Computed values

compound  space group  functional  result
SnCdHg2Se4  I-42m  PBEsol  unit-cell volume 490.3 Å³; number of atoms in the cell 16
BaFCl  P4/nmm  SevenNet-l3i5 (machine-learned potential)  unit cell volume 146.0 Å³; number of atoms in the cell 6
LaW2Ge2C  P4/mmm  r2SCAN  unit cell volume (Z = 1) 101.9 Å³
In5AlSb4As2  P3m1  r2SCAN  unit cell volume 383.6 Å³; number of atoms in the cell 12
Sb2Se2Te  R3m  SevenNet-l3i5+D3(BJ) (machine-learned potential)  conventional cell volume (hexagonal axes) 415.0 Å³; number of atoms in the cell 15
MgV2P2O10  C2/m  PET-OMat-S (machine-learned potential)  volume of the conventional unit cell 365.2 Å³; number of formula units Z 2
InSb2Se3  P-3m1  r2SCAN+rVV10  unit-cell volume 330.1 Å³; number of formula units Z 2
V2S5  P21/m  r2SCAN+D3(BJ)  conventional cell volume (Z = 2) 280.4 Å³
ordered Zr0.5Ti0.5Bi2  I422  r2SCAN+rVV10  unit cell volume (12 atoms) 301.9 Å³
Ga4AsN3  P-43m  PBE  unit cell volume (Z = 1) 114.7 Å³; volume per atom 14.34 Å³
BiCuOSe  P4/nmm  r2SCAN  cell volume (Z = 2) 138.6 Å³; volume per atom 17.32 Å³
HfZrCo6B  P4mm  PBE  cell volume (9 atoms) 108.8 Å³; volume per atom 12.09 Å³